* Mg2VO4 (I41/amd, #141): r2SCAN+U (remark: the magnetic order is undecided) total magnetic moment 1.00 μB per formula unit
* Na6VBr8 (Fm-3m, #225): r2SCAN+U+rVV10 (remark: the magnetic order is undecided) total magnetic moment per formula unit 3.0 μB
* VRuCoGa (F-43m): PBEsol (remark: other calculations of this phase find no net moment) total spin moment 0.97 μB per formula unit
* CoFeSb (P4/nmm): r2SCAN+rVV10 (remark: another spin order may be lower) total spin moment 4.55 μB per formula unit
* RhPtNiGa (F-43m, #216): HSE06 (remark: doubtful: the cells may be in different spin or electronic states, so their differences needn't come from the stated change; another spin order may be lower) magnetic moment 1.33 μB per formula unit
* TiPd2Zn (Fm-3m, #225): r2SCAN total magnetic moment 0.00 μB per formula unit
* phenacite-type lithium molybdate: r2SCAN+U magnetic moment 0.00 μB per formula unit
* BaNdO(BO3) (Pmc21, #26): r2SCAN (remark: 4f moments left out) total spin moment 0.00 μB/formula unit
* Zr4Rh7Ge6 (Im-3m, #229): r2SCAN net moment per formula unit 0.00 μB
* alpha-TeVO4: PBEsol total magnetic moment per formula unit 1.00 μB
* HoSCl (Pmmn, #59): r2SCAN-L (remark: another spin order may be lower) magnetic moment 4.00 μB per formula unit
* w-indium nitride: r2SCAN magnetic moment 0.00 μB/formula unit
* Sc2HfPd2Sn (I41/amd): r2SCAN magnetic moment 0.00 μB per formula unit
* URuB (Pnma, #62): r2SCAN (remark: the magnetic order is undecided) net moment per formula unit 1.73 μB
* BiMg2O2(AsO4) (Cmcm, #63): r2SCAN total magnetic moment 0.00 μB/formula unit
* Mn3FeGe2 (Amm2, #38): r2SCAN magnetic moment 0.00 μB/formula unit
* TmCoGe2 (Cmcm, #63): r2SCAN (remark: 4f moments left out) magnetic moment per formula unit 0.00 μB
* K3La2TbS6 (C2/m, #12): HSE06 (remark: another spin order may be lower) total magnetic moment per formula unit 6.0 μB
* C14 GdRu2: LAK total spin moment 5.51 μB/formula unit
* Cs2RuBr6 (Fm-3m): r2SCAN (remark: other calculations of this phase find no net moment) magnetic moment 2.00 μB per formula unit
* Al19CrO30 (P1, #1): r2SCAN+U (remark: the magnetic order is undecided) total magnetic moment 3.0 μB per formula unit
* Bi2IrVTe6 (P21/c, #14): r2SCAN+rVV10 net magnetisation per formula unit 0.00 μB
* (H3O)3Cd3(HCl)3I6ClF2 (Cm, #8): r2SCAN+rVV10 total spin moment per formula unit 0.00 μB
* ScRh3 (Pm-3m): BLYP magnetic moment per formula unit 0.00 μB